Simulation summary

Dy1 Rb3 Tb2 Te6 (C2/m) was studied in HSE (remark: 4f levels left out), where its calculated direct gap Eg^dir equals 2.59 eV, its calculated SOC-corrected band gap equals 1.63 eV and its calculated lowest direct energy gap with spin–orbit effects equals 2.47 eV.
In3 Pt1 Ti12 (P4/mmm) was studied in r²SCAN, where its N(EF) including spin-orbit coupling equals 0.51 per eV per atom.
Ge1 I6 K2 O18 (R-3) was studied in r²SCAN, where its number of 3p electrons per potassium atom in filled states equals 6.0, its centroid of the occupied K 3p PDOS (E_VBM = 0) equals -10.79 eV, its number of 4s electrons per germanium atom in filled states equals 0.6, its centroid of the occupied Ge 4s PDOS (E_VBM = 0) equals -8.37 eV, its number of 4p electrons per germanium atom in filled states equals 1.0 and its centroid of the occupied Ge 4p PDOS (E_VBM = 0) equals -5.38 eV.
Within r²SCAN, La1 Sn1 Y1 (I4/mmm) is found to have a bulk modulus K of 54 GPa.